First-principles data

r²SCAN+rVV10 gives CdC6O2N10H8 (Fdd2) a total spin moment per formula unit of 0.00 μB.
r²SCAN+U predicts that Br5 Mn1 Np1 (C2/c) has a total spin moment per formula unit of 9.00 μB.
r2SCAN meta-GGA predicts that Mn2Pd3Ni3 (P-4m2) (remark: another spin order may be lower) has a total spin moment per formula unit of 10.9 μB.
HSE06 hybrid DFT gives Ba2 Hf1 O4 (I4/mmm) a total spin moment per formula unit of 0.00 μB.
r2SCAN meta-GGA predicts that Ta3Fe2Si (P-1) has a total spin moment per formula unit of 0.00 μB.
PBEsol+SOC gives VFe2 (Fd-3m) (remark: doubtful; another spin order may be lower) a total spin moment per formula unit of 0.91 μB.
r2SCAN meta-GGA predicts that Ga1 K1 O4 Sn1 (C2/m) has a total spin moment per formula unit of 0.00 μB.
r2SCAN meta-GGA gives chalcopyrite copper gallium selenide a total spin moment per formula unit of 0.00 μB.
r2SCAN meta-GGA predicts that Ag1 S1 Y2 (R-3m) has a total spin moment per formula unit of 0.00 μB.
r2SCAN meta-GGA gives Au1 Gd2 N1 O1 (I-4m2) a total spin moment per formula unit of 0.00 μB.
r2SCAN meta-GGA gives Ac1 Al1 Si1 (P-6m2) a total spin moment per formula unit of 0.00 μB.
MS2 gives B2 Fe1 Ni1 (I41md) (remark: other calculations of this phase find no net moment) a total spin moment per formula unit of 1.13 μB.
DFT (PBE) gives Fe1 Ir4 Mn1 (P4/mmm) a total spin moment per formula unit of 0.00 μB.
r2SCAN meta-GGA predicts that H9 La1 Re1 (P-6m2) has a total spin moment per formula unit of 0.79 μB.
r²SCAN+U predicts that Ag2 Au1 Cl8 Np1 (P-1) has a total spin moment per formula unit of 0.00 μB.
r2SCAN meta-GGA predicts that O4 Ta1 Ti1 (P21/c) (remark: other calculations of this phase find no net moment) has a total spin moment per formula unit of 1.00 μB.